Computed values

Al2(CN2)3 [R-3c] | r²SCAN | electron–LO-phonon coupling constant α_e: 2.16 | electron polaron binding energy E_p: 188 meV | polaronic electron mass: 1.5 m_0 | Fröhlich α (holes): 3.95 | hole polaron binding energy: 355 meV | m_pol (holes): 7.5 m_0
CsHgAsS3 [P21/c] | r²SCAN+rVV10 | 4p orbital population per As atom (occupied states): 2.9 | 3p orbital population per S atom (occupied states): 4.8 | S 3p-band center vs. VBM (occupied states): -1.99 eV
trigonal Ca₂H₃Br [P3̄m1] | r²SCAN | Br quadrupolar coupling magnitude: 40.8 MHz | maximum bromine nuclear quadrupole resonance (NQR) frequency: 20.4 MHz
rhombohedral GaBiC [R3̄m], cell parameters taken from GaBiO | r²SCAN+rVV10 | DOS within ~0.2 eV of E_F: 0.481 states/eV per atom
triclinic Li₅Cr₃(PO₄)₄ [P1] | r²SCAN+U | Weiss constant θ: -65 K
orthorhombic perovskite ScVO₃ | r²SCAN+U+rVV10 | atomic volume: 10.2 Å3/atom
single-layer MoTe₂/Ru(101̄0) interface | r²SCAN+rVV10 with HSE06 band edges (remark: this method failed a lab check: a barrier's change between two contacts, against spectra) | barrier height Φ_Bn: 0.777 eV | barrier height Φ_Bp: 0.598 eV
Ba2SrRuSe6 [R-3] | SCAN+rVV10 (remark: doubtful: it includes the strain energy of another functional's geometry) | enthalpy of formation: -1.22 eV atom⁻¹
triclinic BaCo₂SbF₈ [P1̄] | r²SCAN+U | DOS at the Fermi level (SOC included): 0.68 per eV per atom
MgAgGa [P-6m2] | r²SCAN | V_zz at the Mg nucleus: -0.10 ×10²¹ V/m² | η of the EFG at Mg: 0.00 | Mg quadrupolar coupling magnitude: 0.499 MHz | maximum magnesium nuclear quadrupole resonance (NQR) frequency: 0.150 MHz | V_zz at the Ag nucleus: 7.21 ×10²¹ V/m² | η of the EFG at Ag: 0.00
tetragonal YAgO [P4/nmm], cell parameters taken from LaAgO | HSE06 | minimum optical phonon frequency ω_min at the Γ point (imaginary modes negative): 17.80 cm^-1
monoclinic Ba₂Hf₃S₈ [C2/m] | r²SCAN+rVV10 | rigidity modulus: 16 GPa | tensile modulus: 44 GPa
wolframite-type manganese(II) molybdate [P2/c], absolute temperature 600 K | r²SCAN+U | median free path of the heat carriers: 4.3 nm | v_median of heat-carrying phonons: 2.9 km/s | median phonon scattering time for heat-carrying modes: 1.5 ps
triclinic Rb₂NiPu₃O₁₂ [P1̄] | r²SCAN+U | energy above the hull (EAH): 82 meV per atom | ρ_calc: 6.31 g/cm3
trigonal Ba₃SrNb₂O₉ [P3̄m1], -4.5% biaxial strain in (101̄0), no Poisson relaxation | HSE06 | computed E_g^dir: 4.636 eV | elastic strain energy: 50.62 meV per atom | mean in-plane normal stress in the tension-positive convention: -13.34 GPa
tetragonal Zr₂Pd₃Cd [P4mm] | r²SCAN | bulk modulus B: 141 GPa
Au2InAlTe4 [I-4], (102) surface, ending in Au2InAlTe3 over Te, from the bulk band edges | HSE06 | surface ionization potential (IP): 5.26 eV
orthorhombic Au₂SnBi [Pmma] | optPBE-vdW (remark: doubtful) | DOS within ~0.4 eV of E_F: 0.406 states/eV per atom
C5H13N3O3 [P-1], +1% biaxial strain in the (001) plane | HSE06+D3(BJ) | computed E_g^dir: 5.774 eV | elastic strain energy: 0.199 meV per atom | mean in-plane normal stress in the tension-positive convention: 0.427 GPa
hexagonal La₁₀Bi₃Sb₃ [P6̄2m] | r²SCAN+rVV10 | 5d orbital population per La atom (occupied states): 2.2 | centroid of the occupied La 5d PDOS (E_F = 0): -1.64 eV | 4f orbital population per La atom (occupied states): 0.1 | centroid of the occupied La 4f PDOS (E_F = 0): -1.57 eV | 6s orbital population per Bi atom (occupied states): 1.6 | centroid of the occupied Bi 6s PDOS (E_F = 0): -10.94 eV
monoclinic Ag₂Mg₂SeO₆ [C2/m] | r²SCAN | distance between the nearest selenium and oxygen atoms: 1.77 Å | distance between the nearest magnesium and oxygen atoms: 2.07 Å | distance between the nearest silver and oxygen atoms: 2.12 Å
monoclinic Rb₄I₂BrCl [P2/m] | r²SCAN+rVV10 | energy above the hull (EAH): 13 meV per atom | cohesive energy (E_coh): 3.04 eV atom⁻¹ | ρ_calc: 3.45 g/cm3 | spin-orbit-corrected formation energy per atom: -1.901 eV atom⁻¹
orthorhombic Mg₅PdAg₂ [Pbam] | r²SCAN | ε_2^inter(0.5 eV): 60 | ε_2^inter(0.75 eV): 24 | ε_2^inter(1 eV): 22 | ε_2^inter(1.25 eV): 22 | ε_2^inter(1.5 eV): 23 | ε_2^inter(2 eV): 11
YGe3 [Cmcm], at 2 GPa | r²SCAN | DOS within ~0.2 eV of E_F: 0.282 states/eV per atom | G_Hill: 62.56 GPa | Young's modulus E in the Hill approximation: 152.1 GPa | ν (Hill average): 0.216 | v_L (polycrystal): 5.230 km/s | polycrystalline shear wave velocity: 3.148 km/s